DFT results

formula & symmetry & functional & result \\
\hline
MoSeTe & P-3m1, No. 164 & DFT-LDA & unit-cell volume 130.0 Å³; number of atoms in the cell 6; volume per atom 21.67 Å³ \\
As3Co2Ta & P-6m2, No. 187 & r2SCAN+rVV10 & unit-cell volume 91.14 Å³; number of atoms in the cell 6; volume per atom 15.19 Å³ \\
Ni3Cu7 & C2/m & r²SCAN & unit-cell volume 221.4 Å³; number of formula units Z 2 \\
olivine-type cadmium orthogermanate & Pnma, No. 62 & r²SCAN & unit-cell volume 385.0 Å³; number of formula units Z 4; volume per atom 13.75 Å³ \\
RuSn4 & P3_121, No. 152 & r2SCAN+rVV10 & unit-cell volume (15 atoms) 342.1 Å³ \\
InSe & Pnnm & GGA-PBE & unit-cell volume (Z = 4) 230.1 Å³ \\
CaCs2I4 & I4/mmm, No. 139 & r²SCAN & unit-cell volume (Z = 2) 725.1 Å³; volume per atom 51.80 Å³ \\
Cd3Ni2Tb3 & Amm2, No. 38 & r²SCAN & unit-cell volume (16 atoms) 348.5 Å³ \\
wurtzite indium monoantimonide & - & revPBE & unit-cell volume 151.2 Å³; number of atoms in the cell 4 \\
CaNi4O8 & R-3m, No. 166 & r2SCAN+U & unit-cell volume (hexagonal axes) 464.9 Å³; number of atoms in the cell 39 \\
Co4Hf3Ni2Si6 & F222, No. 22 & GGA-PBEsol & unit-cell volume (Z = 4) 782.4 Å³; volume per atom 13.04 Å³ \\
Bi2CsIn5 & P3m1, No. 156 & HSE03 & unit-cell volume (8 atoms) 296.9 Å³ \\